{"formula": "Fe3S4", "sg": "C2/m", "xc": "PET-OMat-S (machine-learned potential)", "unit cell volume (Z = 2) [Å³]": 188.6}
{"formula": "Cd3SbCl3", "sg": "Pm-3m", "xc": "SCAN", "unit cell volume (Z = 1) [Å³]": 180.4, "volume per atom [Å³]": 25.77}
{"formula": "AlFe", "sg": "Imma", "xc": "PET-OMat-S (machine-learned potential)", "unit cell volume [Å³]": 99.91, "number of formula units Z": 4}
{"formula": "PbDy2Te4", "sg": "P2/m", "xc": "r²SCAN+rVV10", "unit cell volume (Z = 1) [Å³]": 245.6, "volume per atom [Å³]": 35.09}